- ThCo2B2 in I4/mmm, No. 139: r²SCAN cell volume (Z = 2) 125.9 Å³
- tetragonal EuTiO3: PBE+U unit cell volume 243.8 Å³, number of formula units Z 4
- MgZnY4O8 in F-43m, No. 216: HSE unit-cell volume (56 atoms) 797.6 Å³
- Dy3YSe6 in R-3, No. 148: r²SCAN unit-cell volume (hexagonal axes, Z = 6) 1748 Å³, volume per atom 29.13 Å³
- monoclinic ZnAs2: BLYP cell volume 619.7 Å³, number of atoms in the cell 24
- Rb2WO4 in C2/m, No. 12: HSEsol volume of the conventional unit cell 560.0 Å³, number of atoms in the cell 28, volume per atom 20.00 Å³
- Sr3Zr2O7 in I4/mmm, No. 139: GGA-PBE conventional cell volume (Z = 2) 366.6 Å³
- CuHg2GaSe2S2 in P1, No. 1: GGA-PBEsol volume of the unit cell (Z = 1) 184.9 Å³, volume per atom 23.11 Å³